First-principles data

Compound & Symmetry & System & Theory & Result \\
\hline
Ta$_{3}$AlC$_{2}$ (0001) covered by V$_{2}$AlC (0001) & - & - & r2SCAN+rVV10 & work of separation 5.40 J/m²; shortest distance across 2.57 Å; contact potential -0.27 eV \\
orthorhombic K$_{2}$Te$_{3}$ & No. 62 & (201) surface plane, terminated by 2 Te, with Te beneath, from the bulk band edges & HSE06 & surface ionization energy 4.63 eV \\
chalcopyrite-type BeSiP$_{2}$ & - & - & r2SCAN & hole Frohlich coupling 0.145; hole polaron binding 9.6 meV; mean longitudinal polar phonon 66 meV \\
ZrHfNiSi3 & Amm2 & on the lattice of ZrTiNiSi3 & r2SCAN & lowest optical phonon at the zone centre (negative if imaginary) 128.3 cm⁻¹ \\
La6Co2In & Immm & - & r2SCAN & mean Bader basin volume (La) 29.3 Å³; mean Bader basin volume (Co) 23.5 Å³; mean Bader basin volume (In) 39.7 Å³ \\
rhombohedral ordered Sn$_{0.125}$Si$_{0.875}$C & No. 160 & +1% biaxial strain in the (0001) plane & r2SCAN & lattice constant a 3.171 Å; lattice constant c 61.75 Å; density 3.812 g/cm³; mean distance to the nearest neighbour 1.896 Å; shortest distance from C to its first shell of neighbours 1.841 Å; longest distance from C to its first shell of neighbours 2.049 Å \\
YCu6Ga4 & P-6m2 & - & r2SCAN & field gradient Vzz (Y) -2.78 ×10²¹ V/m²; field gradient's asymmetry (Y) 0.00 \\
orthorhombic WCaBa$_{2}$N$_{4}$ & No. 70 & (001) surface plane, Ba-terminated, with Ca beneath & r2SCAN & empty surface states below conduction bottom 0.66 eV; tensile surface stress averaged over directions 0.2 N/m \\
orthorhombic TiHf$_{3}$CN$_{3}$ & No. 38 & - & rev-vdW-DF2 & density of states within about 0.2 eV of the Fermi level 0.306 states/eV per atom \\
monoclinic MoMgCa$_{2}$O$_{6}$ & No. 12 & - & HSE06 & computed band gap 3.71 eV \\
BaCu2S2 & I4/mmm & - & r2SCAN & formation energy -1.11 eV/atom \\
cubic GaTi$_{6}$Sb & No. 200 & - & r2SCAN & states at Fermi level with spin-orbit coupling 0.97 per eV per atom \\
cubic BePt$_{8}$Ir$_{8}$Si$_{7}$ & No. 216 & (100) surface plane & r2SCAN & work function 5.10 eV \\
KTlSeO4 & Cmcm & - & r2SCAN & nearest neighbours (Se–O) 1.64 Å; nearest neighbours (K–O) 2.73 Å; nearest neighbours (Tl–O) 2.82 Å \\
tetragonal ordered Sr$_{0.5}$Ca$_{0.5}$F$_{2}$ & No. 141 & - & r2SCAN shifted to the HSE06 gap & onset of direct absorption at 1 per μm 9.36 eV; computed onset above band gap 0.19 eV; onset of direct absorption at 10 per μm 9.87 eV; direct absorption at 589 nm 0.00 per μm; efficiency of an ideal solar cell 0.5 μm thick by direct absorption 0.0 % \\
monoclinic Zn$_{3}$PCl$_{3}$ & No. 6 & - & r2SCAN & static dielectric constant 8.0 \\